Calculated properties

crystal	symmetry	functional	remark	total spin moment [μB per formula unit]
ThK2I6	P-31m, #162	r²SCAN+rVV10	-	0.00
Ag2RbPO4	I-42m, #121	r2SCAN	-	0.00
Sc2Y3Sb3	P6_3/mcm, #193	r2SCAN	-	1.6
La32PN31	Pm-3m	r²SCANh	-	0.00
CrTe3	P2_1/c, #14	r²SCAN+rVV10	-	0.00
RaTeO4	Pbcn	r2SCAN	-	0.00
RuDy2Ge2	C2/m, #12	r2SCAN	4f moments left out	0.00
La22GdThO32Cl8	P4mm	r2SCAN	-	0.00
Hf3AlLaSr5Ge2O18	P2_1/m, #11	r2SCAN	-	0.00
SbCl2F	P2_1/c, #14	r2SCAN	-	0.00
LaCO	C2/m, #12	vdW-DF3-opt2	-	0.00
CoNbTi4	P4/mmm, #123	r2SCAN	-	0.41
AcBr3	P63/m	r²SCAN+rVV10	-	0.00
YZr3Mn4Fe16	P-43m	r2SCAN	-	49.77
Nb2VN3	P-62m	r2SCAN	-	0.00
Cs2AsF5	I4mm, #107	PBE0	-	0.00
La23RuO26(O2)11	Pm	r2SCAN	the magnetic order is undecided	3.00
PuCu2Br8	C2/m, #12	r²SCAN+rVV10	-	4.00
Cr2AgSe3Br	R-3m, #166	PBE	-	6.00
GaAl3N4	Cm	r2SCAN	-	0.00
ZrCa4O6	C2/m, #12	r²SCAN+rVV10	-	0.00
LaCuO3	R-3c	r²SCAN+U	-	0.00
Sn6YSr	P4/mmm, #123	PBE	-	0.00
HoBS3	P6_3/m, #176	r²SCAN+rVV10	4f moments left out	0.00